Q: What does r2SCAN+rVV10 give for rhombohedral CuSc3N in R-3c, no. 167?
A: The cell volume V (hexagonal axes, Z = 6) is 483.6 Å³.

Q: What does DFT-PBEsol give for rhombohedral Sn5HfN8 in R-3m, no. 166?
A: The cell volume V (hexagonal axes, 42 atoms) is 553.1 Å³.

Q: What does r2SCAN+U+rVV10 give for Ni3SnO5 in P-31m?
A: The cell volume V (18 atoms) is 246.6 Å³.

Task: estimate the DFT (r2SCAN) result for SrLa2O4 in Fd-3m.
Answer: cell volume V (56 atoms) 1100 Å³ and volume per atom 19.64 Å³

Q: What does SevenNet-0 (machine-learned potential) give for tetragonal CuLaSbO in P4/nmm, no. 129?
A: The cell volume V is 169.9 Å³, the number of formula units Z is 2 and the volume per atom is 21.24 Å³.

Q: What does r2SCAN+rVV10 give for Cs2HgBe11NiHf12Te12 in P1?
A: The cell volume V (39 atoms) is 934.8 Å³.

Task: estimate the hybrid DFT (HSE06) result for NaPSe3 in C2/m.
Answer: cell volume V (20 atoms) 548.5 Å³

Q: What does r2SCAN+rVV10 give for NaBa2BiTe in P4/nmm?
A: The cell volume V (Z = 2) is 393.7 Å³.

Task: estimate the DFT-PBEsol result for Zr4BN3 in Pm-3m.
Answer: cell volume V (8 atoms) 98.56 Å³

Q: What does vdW-DF-C09 give for tetragonal Ga2IrHf5 in I4/mmm, no. 139?
A: The cell volume V is 292.2 Å³, the number of formula units Z is 2 and the volume per atom is 18.26 Å³.

Task: estimate the DFT (r2SCAN) result for rhombohedral Ca3SeO6 in R-3, no. 148.
Answer: cell volume V (hexagonal axes, 30 atoms) 365.1 Å³ and volume per atom 12.17 Å³

Task: estimate the hybrid DFT (HSE06) result for tetragonal Al3Mo8B in P422, no. 89.
Answer: cell volume V 171.8 Å³ and number of atoms in the cell 12

Q: What does DFT (r2SCAN) give for orthorhombic Y2CaO4 in Cmcm, no. 63?
A: The cell volume V (28 atoms) is 395.5 Å³.

Task: estimate the DFT (r2SCAN) result for orthorhombic W2B3 in Imm2, no. 44.
Answer: cell volume V (10 atoms) 96.97 Å³

Q: What does DFT-PBEsol give for Ti2Ru3RhAl2 in I-4m2?
A: The cell volume V is 218.2 Å³ and the number of formula units Z is 2.

Q: What does PET-MAD-S 1.6 (machine-learned potential) give for tetragonal Ga3NaK in I4/mmm, no. 139?
A: The cell volume V is 505.6 Å³ and the number of formula units Z is 4.

Q: What does DFT-PBEsol give for CePt in Cmcm?
A: The cell volume V (Z = 4) is 179.6 Å³ and the volume per atom is 22.44 Å³.

Task: estimate the DFT-PBE result for trigonal Mn4SrBa3O12 in P-3m1, no. 164 (remark: not the ground state).
Answer: cell volume V 258.6 Å³ and number of formula units Z 1

Q: What does DFT (r2SCAN) give for orthorhombic praseodymium scandate (PrScO3) in Pnma, no. 62?
A: The cell volume V is 262.4 Å³ and the number of formula units Z is 4.

Q: What does LC-ωPBE give for Mg2Sc2MoWO8 in C2/m (remark: not the ground state)?
A: The cell volume V (28 atoms) is 329.6 Å³.

Task: estimate the PET-OMat-S (machine-learned potential) result for rhombohedral BiFe2LaO6 in R32, no. 155.
Answer: cell volume V (hexagonal axes, Z = 3) 372.9 Å³

Q: What does DFT (r2SCAN) give for Cs3Na3As2 in R-3m?
A: The cell volume V (hexagonal axes) is 979.1 Å³ and the number of formula units Z is 3.

Q: What does HISS give for tetragonal PtMoTi2 in P4/mmm, no. 123?
A: The cell volume V (Z = 1) is 61.61 Å³.

Task: estimate the DFT (r2SCAN) result for orthorhombic Ta5AuBiAg5Cs12Te20Se4 in F222, no. 22.
Answer: cell volume V (192 atoms) 7947 Å³